Simulation summary

formula; symmetry; functional; result
LiCrTe2; P-3m1; WC; "unit cell volume (4 atoms) 89.30 Å³; volume per atom 22.33 Å³"
Co8MoNiTa2; P3m1; EAM (force field); "unit cell volume (12 atoms) 151.7 Å³; volume per atom 12.64 Å³"
InScZn; F-43m; WC; unit cell volume (Z = 4) 247.6 Å³
Ca2I2Te; R-3m; r2SCAN+rVV10; "unit cell volume (hexagonal axes, 15 atoms) 553.5 Å³; volume per atom 36.90 Å³"
Cu2KO4P; I-42m; DFT (PBEsol); "unit cell volume 190.9 Å³; number of atoms in the cell 16"
BaSrPdAl; R3m; rev-vdW-DF2; "unit cell volume (hexagonal axes) 426.5 Å³; number of atoms in the cell 12"
Al4Li9; C2/m; r2SCAN+rVV10; "unit cell volume 433.2 Å³; number of atoms in the cell 26"
LiSe2Tb; R-3m; DFT (r2SCAN); "unit cell volume (hexagonal axes) 280.0 Å³; number of atoms in the cell 12"
Ba2CaMgSe6Zn2; C2/m; DFT (LDA); "unit cell volume 590.8 Å³; number of atoms in the cell 24"
F9Na2RhTl3; P-3m1; DFT (r2SCAN); unit cell volume (15 atoms) 238.7 Å³
InN5Sc4; I4/m; DFT (PBE); "unit cell volume 236.1 Å³; number of formula units Z 2"
S phase (Al2CuMg); -; DFT (r2SCAN); "unit cell volume (Z = 4) 259.4 Å³; volume per atom 16.21 Å³"
InAlSb2; Pmn21; vdW-DF3-opt2; "unit cell volume 259.0 Å³; number of formula units Z 2"
CaSn5Te6; C2/m; r2SCAN+rVV10; unit cell volume (Z = 2) 767.3 Å³
Br2HfSe2; C2/m; r2SCAN+D3(BJ); unit cell volume (20 atoms) 543.9 Å³
CuCo2Sn2; Pmma; PET-OMat-S (machine-learned potential); "unit cell volume 155.9 Å³; number of formula units Z 2"
CuAu-ordered InGaP2; P-4m2; GFN1-xTB (tight binding); "unit cell volume 96.25 Å³; number of formula units Z 1; volume per atom 24.06 Å³"
S4SnTi; P-3m1; SevenNet-l3i5+D3(BJ) (machine-learned potential); unit cell volume (6 atoms) 121.2 Å³
ordered Sn0.5Ge0.5S0.25Te0.75; R3m; PET-OMat-S (machine-learned potential); "unit cell volume (hexagonal axes) 694.3 Å³; number of atoms in the cell 24; volume per atom 28.93 Å³"
VIr2Te6; C2/m; SevenNet-0 (machine-learned potential); "unit cell volume 455.5 Å³; number of atoms in the cell 18"
AuGe2; C2/c; DFT (r2SCAN); "unit cell volume 269.3 Å³; number of formula units Z 4"
FeB-type TiSi; Pnma; DFT (PBEsol); "unit cell volume 116.4 Å³; number of formula units Z 4"
ordered Hg0.5Cd0.5Se0.5Te0.5; R3m; PET-MAD-S 1.6 (machine-learned potential); "unit cell volume (hexagonal axes) 387.4 Å³; number of atoms in the cell 12"
GeTi; F-43m; DFT (r2SCAN); "unit cell volume 197.7 Å³; number of formula units Z 4; volume per atom 24.72 Å³"
wurtzite mercury selenide; -; PET-OMat-S (machine-learned potential); "unit cell volume 123.5 Å³; number of atoms in the cell 4"
PRuV; Pnma; DFT (r2SCAN); "unit cell volume 159.0 Å³; number of atoms in the cell 12"
L12 CoNi3; Pm-3m; DFT (PBEsol); unit cell volume (Z = 1) 41.54 Å³
Pb2Pd2ScTa; R3m; BLYP; "unit cell volume (hexagonal axes, Z = 3) 417.0 Å³; volume per atom 23.17 Å³"
As4HfNi4Ti2; Pm; DFT (r2SCAN); "unit cell volume (Z = 1) 163.8 Å³; volume per atom 14.89 Å³"
Fe2Ru2V3; R-3m; DFT (PBEsol); "unit cell volume (hexagonal axes, 21 atoms) 259.0 Å³; volume per atom 12.33 Å³"
10H-silicon carbide; P3m1; DFT (PBE); unit cell volume (20 atoms) 210.9 Å³
Al2LaLiPt2; P-3m1; DFT (r2SCAN); "unit cell volume (6 atoms) 113.4 Å³; volume per atom 18.91 Å³"